{"formula": "Cs3Ba2CeO6", "sg": "C2/m", "xc": "r²SCAN", "unscreened plasma frequency [eV]": 0.91, "rms band velocity at the Fermi level [×10⁵ m/s]": 0.91, "product of electrical resistivity ρ and carrier mean free path λ [×10⁻¹⁶ Ω m²]": 61.5, "ħω_p,min [eV]": 0.59, "maximum Drude plasma frequency [eV]": 1.06, "resistivity–mean free path product along the best axis [×10⁻¹⁶ Ω m²]": 47.6}
{"formula": "CaLaZnSi3 (calcium lanthanum zinc silicide)", "sg": "Fmmm, #69", "xc": "r²SCAN", "unscreened plasma frequency [eV]": 2.67, "rms band velocity at the Fermi level [×10⁵ m/s]": 4.20, "product of electrical resistivity ρ and carrier mean free path λ [×10⁻¹⁶ Ω m²]": 31.5, "ħω_p,min [eV]": 2.48, "maximum Drude plasma frequency [eV]": 2.88, "resistivity–mean free path product along the best axis [×10⁻¹⁶ Ω m²]": 28.7}
{"formula": "Ba5Ga5Si (barium gallium silicide)", "sg": "P-6m2, #187", "xc": "r²SCAN", "unscreened plasma frequency [eV]": 2.43, "rms band velocity at the Fermi level [×10⁵ m/s]": 4.08, "product of electrical resistivity ρ and carrier mean free path λ [×10⁻¹⁶ Ω m²]": 37.5, "ħω_p,min [eV]": 2.19, "maximum Drude plasma frequency [eV]": 2.55, "resistivity–mean free path product along the best axis [×10⁻¹⁶ Ω m²]": 36.1}
{"formula": "FePd2Ag intermetallic", "sg": "R3m, #160", "xc": "r²SCAN", "unscreened plasma frequency [eV]": 6.47, "rms band velocity at the Fermi level [×10⁵ m/s]": 6.67, "product of electrical resistivity ρ and carrier mean free path λ [×10⁻¹⁶ Ω m²]": 9.11, "ħω_p,min [eV]": 5.34, "maximum Drude plasma frequency [eV]": 6.97, "resistivity–mean free path product along the best axis [×10⁻¹⁶ Ω m²]": 7.48}
{"formula": "YAl5 intermetallic", "sg": "P6322, #182", "xc": "r²SCAN", "unscreened plasma frequency [eV]": 4.09, "rms band velocity at the Fermi level [×10⁵ m/s]": 5.73, "product of electrical resistivity ρ and carrier mean free path λ [×10⁻¹⁶ Ω m²]": 18.6, "ħω_p,min [eV]": 3.19, "maximum Drude plasma frequency [eV]": 4.47, "resistivity–mean free path product along the best axis [×10⁻¹⁶ Ω m²]": 16.2}
{"formula": "Rh4Pb5 intermetallic", "sg": "Fmmm, #69", "xc": "r²SCAN", "unscreened plasma frequency [eV]": 2.92, "rms band velocity at the Fermi level [×10⁵ m/s]": 4.30, "product of electrical resistivity ρ and carrier mean free path λ [×10⁻¹⁶ Ω m²]": 27.1, "ħω_p,min [eV]": 2.41, "maximum Drude plasma frequency [eV]": 3.74, "resistivity–mean free path product along the best axis [×10⁻¹⁶ Ω m²]": 18.6}
{"formula": "La3MgAg2 intermetallic", "sg": "P4/mmm, #123", "xc": "r²SCAN", "unscreened plasma frequency [eV]": 3.79, "rms band velocity at the Fermi level [×10⁵ m/s]": 4.53, "product of electrical resistivity ρ and carrier mean free path λ [×10⁻¹⁶ Ω m²]": 17.3, "ħω_p,min [eV]": 3.46, "maximum Drude plasma frequency [eV]": 3.94, "resistivity–mean free path product along the best axis [×10⁻¹⁶ Ω m²]": 16.5}
{"formula": "Ta4Mo intermetallic", "sg": "I4/m, #87", "xc": "r²SCAN", "unscreened plasma frequency [eV]": 6.00, "rms band velocity at the Fermi level [×10⁵ m/s]": 4.86, "product of electrical resistivity ρ and carrier mean free path λ [×10⁻¹⁶ Ω m²]": 6.96, "ħω_p,min [eV]": 5.32, "maximum Drude plasma frequency [eV]": 7.17, "resistivity–mean free path product along the best axis [×10⁻¹⁶ Ω m²]": 4.91}
{"formula": "NdCu4Al8 intermetallic", "sg": "I4/mmm, #139", "xc": "r²SCAN", "unscreened plasma frequency [eV]": 4.42, "rms band velocity at the Fermi level [×10⁵ m/s]": 6.89, "product of electrical resistivity ρ and carrier mean free path λ [×10⁻¹⁶ Ω m²]": 18.2, "ħω_p,min [eV]": 4.35, "maximum Drude plasma frequency [eV]": 4.57, "resistivity–mean free path product along the best axis [×10⁻¹⁶ Ω m²]": 16.8}
{"formula": "Y2Pd3P (yttrium palladium phosphide)", "sg": "Fmmm, #69", "xc": "r²SCAN", "unscreened plasma frequency [eV]": 2.42, "rms band velocity at the Fermi level [×10⁵ m/s]": 4.02, "product of electrical resistivity ρ and carrier mean free path λ [×10⁻¹⁶ Ω m²]": 36.3, "ħω_p,min [eV]": 0.94, "maximum Drude plasma frequency [eV]": 2.96, "resistivity–mean free path product along the best axis [×10⁻¹⁶ Ω m²]": 24.2}
{"formula": "Ru2SrGe2B", "sg": "P4/mmm, #123", "xc": "r²SCAN", "unscreened plasma frequency [eV]": 3.67, "rms band velocity at the Fermi level [×10⁵ m/s]": 4.84, "product of electrical resistivity ρ and carrier mean free path λ [×10⁻¹⁶ Ω m²]": 19.3, "ħω_p,min [eV]": 3.60, "maximum Drude plasma frequency [eV]": 3.80, "resistivity–mean free path product along the best axis [×10⁻¹⁶ Ω m²]": 18.4}
{"formula": "LaY2Ag6 intermetallic", "sg": "P6/mmm, #191", "xc": "r²SCAN", "unscreened plasma frequency [eV]": 4.52, "rms band velocity at the Fermi level [×10⁵ m/s]": 4.94, "product of electrical resistivity ρ and carrier mean free path λ [×10⁻¹⁶ Ω m²]": 12.9, "ħω_p,min [eV]": 3.82, "maximum Drude plasma frequency [eV]": 4.83, "resistivity–mean free path product along the best axis [×10⁻¹⁶ Ω m²]": 11.6}